DFT results

tetragonal Re3Nd2Si5 in P4/mnc / r²SCAN / lightness (L*) 71 / color coordinate a* 0.00 / yellowness (b*) 2 / C* 2
tetragonal MnWYSi2 in I-4m2 / r²SCAN / lightness (L*) 75 / color coordinate a* 0.00 / yellowness (b*) 5 / C* 5
tetragonal AgPd4Ni in P4/mmm / r²SCAN / lightness (L*) 85 / color coordinate a* 0.00 / yellowness (b*) 4 / C* 4
hexagonal AuAg2Mg3Y3 in P-62m / r²SCAN / lightness (L*) 84 / color coordinate a* -3 / yellowness (b*) 9 / C* 9
LaRuSb2 in P4/nmm / r²SCAN+rVV10 / lightness (L*) 74 / color coordinate a* 2 / yellowness (b*) 3 / C* 3
orthorhombic Sn2PtRh3 in Pmc21 / r²SCAN / lightness (L*) 79 / color coordinate a* 0.00 / yellowness (b*) 5 / C* 5
BaFeZnGa2 in P4/mmm / r²SCAN / lightness (L*) 76 / color coordinate a* 3 / yellowness (b*) -2 / C* 4
Ca4La2Sb3O2 in I4/mmm / r²SCAN+rVV10 / lightness (L*) 64 / color coordinate a* -6 / yellowness (b*) 0.00 / C* 6
Y3Ru2Zn3 in Cmcm / r²SCAN / lightness (L*) 81 / color coordinate a* -1 / yellowness (b*) 1 / C* 1
orthorhombic Zn5Mg2 in Ibam / r²SCAN / lightness (L*) 92 / color coordinate a* -2 / yellowness (b*) 0.00 / C* 2
orthorhombic RuNiLa in Imma / r²SCAN / lightness (L*) 80 / color coordinate a* 2 / yellowness (b*) 2 / C* 3
B2 ErSb / r²SCAN+rVV10 / lightness (L*) 66 / color coordinate a* -9 / yellowness (b*) -9 / C* 13
YSc2Ni4Si4 in Immm / r²SCAN / lightness (L*) 75 / color coordinate a* -2 / yellowness (b*) 1 / C* 2
Mg3Ni6Ga2 in Im-3m / r²SCAN / lightness (L*) 82 / color coordinate a* 1 / yellowness (b*) 1 / C* 2
tetragonal Ga4Au3AgSr2 in P-4m2 / r²SCAN / lightness (L*) 86 / color coordinate a* -2 / yellowness (b*) 3 / C* 4
rhombohedral GaAg4Mg3 in R-3m / r²SCAN / lightness (L*) 84 / color coordinate a* 1 / yellowness (b*) -8 / C* 8
tetragonal YBa3B24 in P4/mmm / r²SCAN / lightness (L*) 58 / color coordinate a* -2 / yellowness (b*) -6 / C* 6
tetragonal PdZrHf2 in P4/mmm / r²SCAN / lightness (L*) 83 / color coordinate a* 1 / yellowness (b*) 7 / C* 7
tetragonal NiLaBaO4 in I4mm / r²SCAN+U / lightness (L*) 42 / color coordinate a* 6 / yellowness (b*) -6 / C* 8
trigonal SnPd3Sc2 in P-3m1 / r²SCAN / lightness (L*) 69 / color coordinate a* 5 / yellowness (b*) 9 / C* 10
La2Ir3Ga in R-3m / r²SCAN / lightness (L*) 78 / color coordinate a* 3 / yellowness (b*) 0.00 / C* 3
tetragonal PdNiV2 in P4/mmm / r²SCAN / lightness (L*) 81 / color coordinate a* 1 / yellowness (b*) -2 / C* 2
orthorhombic NbSrO3 in Imma / r²SCAN / lightness (L*) 60 / color coordinate a* 50 / yellowness (b*) 67 / C* 83
monoclinic Pt4Sr3Ge2 in C2/m / r²SCAN / lightness (L*) 74 / color coordinate a* 1 / yellowness (b*) 2 / C* 3